At the vdW-DF2 level, L10 VPt shows a unit cell volume (2 atoms) of 30.81 Å³.